Formula  Symmetry  Method  Result
Mn3Fe(PO4)6  R3  r2SCAN+U  iron electric field gradient (Vzz) 0.09 ×10²¹ V/m²; electric field gradient asymmetry η at the iron nucleus 0.00
Sr3MoTe5  P63/mcm, No. 193  DFT (r2SCAN)  heat of formation -1.28 eV atom⁻¹
Y3CoNi2  P4/mmm, No. 123  DFT (r2SCAN)  shear modulus G 44.6 GPa; E 114 GPa; ν 0.27; mass density 6.37 g/cc; bulk modulus 84.0 GPa; universal elastic anisotropy index 0.24
TiHfN2  R-3m, No. 166  DFT (r2SCAN)  bulk resistivity at room temperature 22.2 micro-ohm cm